Computed values

We ran GGA-PBEsol on CoMn4Te6 (space group R-3) and found that its volume of the unit cell (hexagonal axes, Z = 3) is 667.8 Å³ and its volume per atom is 20.24 Å³. We ran r2SCAN+rVV10 on Zn2HgBeS4 (space group R3m) and found that its volume of the unit cell (hexagonal axes) is 466.5 Å³, its number of formula units Z is 3 and its volume per atom is 19.44 Å³. When Au2YMg (space group P6_3/mmc) is calculated with r²SCAN, the volume of the unit cell (8 atoms) is 168.1 Å³ and the volume per atom is 21.02 Å³. When bismuth (space group Fm-3m) is calculated with LDA, the volume of the unit cell (4 atoms) is 122.2 Å³. When NbIr2 (space group C2/m) is calculated with MACE-MPA-0 (machine-learned potential), the volume of the unit cell is 186.0 Å³ and the number of formula units Z is 4. We ran GGA-PBEsol on SnAl3V4Ta4 (space group P2/m) and found that its volume of the unit cell (12 atoms) is 187.2 Å³ and its volume per atom is 15.60 Å³. We ran r²SCAN on Ga2Al2NAs3 (space group P3m1) and found that its volume of the unit cell is 156.1 Å³, its number of atoms in the cell is 8 and its volume per atom is 19.51 Å³. We ran r2SCAN+rVV10 on cubic CaVO3 (space group Pm-3m) and found that its volume of the unit cell is 53.58 Å³, its number of formula units Z is 1 and its volume per atom is 10.72 Å³. When Nb2Ti3B6 (space group Cmmm) is calculated with r²SCAN, the volume of the unit cell (22 atoms) is 227.3 Å³. When Al3Rh4Fe (space group P4/mmm) is calculated with r²SCAN, the volume of the unit cell is 106.0 Å³, the number of atoms in the cell is 8 and the volume per atom is 13.25 Å³. We ran r2SCAN-L on C15 Co2Nb and found that its volume of the unit cell (24 atoms) is 300.2 Å³ and its volume per atom is 12.51 Å³. We ran r2SCAN+rVV10 on SnLiS2 (space group R-3m) and found that its volume of the unit cell (hexagonal axes, 12 atoms) is 229.7 Å³. When CuPt-ordered AlInP2 (space group R3m) is calculated with GFN1-xTB (tight binding), the volume of the unit cell (hexagonal axes) is 285.9 Å³ and the number of formula units Z is 3. We ran r²SCAN on MnFePt2 (space group P4/mmm) and found that its volume of the unit cell (4 atoms) is 57.12 Å³. We ran r²SCAN on NiScGe2 (space group Immm) and found that its volume of the unit cell (Z = 8) is 515.2 Å³. When Au2Pt4Mg3Y3 (space group P-3m1) is calculated with r²SCAN, the volume of the unit cell (12 atoms) is 231.5 Å³. When Ru2Ba2N3F3 (space group Fmm2) is calculated with GGA-PBE, the volume of the unit cell is 782.5 Å³ and the number of formula units Z is 4. When cristobalite-type PNO (space group I2_12_12_1) is calculated with GGA-PBEsol, the volume of the unit cell is 151.3 Å³ and the number of atoms in the cell is 12. When α-GeTe (space group R3m) is calculated with GGA-PBEsol, the volume of the unit cell (hexagonal axes, 6 atoms) is 155.9 Å³ and the volume per atom is 25.99 Å³. When Ga2NbSc (space group P4/mmm) is calculated with PET-OMat-S (machine-learned potential), the volume of the unit cell is 70.22 Å³, the number of atoms in the cell is 4 and the volume per atom is 17.55 Å³. When Sn2MnF6 (space group Pnnm) is calculated with r2SCAN+U, the volume of the unit cell is 311.9 Å³, the number of atoms in the cell is 18 and the volume per atom is 17.33 Å³. We ran r2SCAN+rVV10 on SnOF2 (space group Cmcm) and found that its volume of the unit cell is 201.0 Å³ and its number of atoms in the cell is 16. When Cd7S4Se3 (space group R3m) is calculated with r²SCAN, the volume of the unit cell (hexagonal axes, Z = 3) is 1127 Å³. We ran HISS+SOC on ZrOSe (space group P4/nmm) and found that its volume of the unit cell is 88.27 Å³ and its number of formula units Z is 2. When GaAuO2 (space group R-3m) is calculated with r2SCAN+rVV10, the volume of the unit cell (hexagonal axes, Z = 3) is 142.8 Å³. We ran MACE-MPA-0 (machine-learned potential) on Y3LaO (space group P4/mmm) and found that its volume of the unit cell (5 atoms) is 129.9 Å³ and its volume per atom is 25.97 Å³. When Ga3AsSb2 (space group P3m1) is calculated with revPBE, the volume of the unit cell (Z = 1) is 175.2 Å³. We ran GGA-PBE on Ti3HfGe (space group I4/mmm) and found that its volume of the unit cell is 354.6 Å³ and its number of atoms in the cell is 20. We ran LDA on PbGe8C (space group R3m) and found that its volume of the unit cell (hexagonal axes, Z = 3) is 658.1 Å³. We ran r²SCAN on MoCu2O3 (space group P2_1) and found that its volume of the unit cell (Z = 8) is 614.9 Å³. We ran PET-OMAD-S (machine-learned potential) on Y4Sb3Te (space group Pmm2) and found that its volume of the unit cell (8 atoms) is 234.8 Å³. We ran rVV10 on C8H4N2S2 (space group P2_1/c) and found that its volume of the unit cell (Z = 2) is 367.6 Å³ and its volume per atom is 11.49 Å³.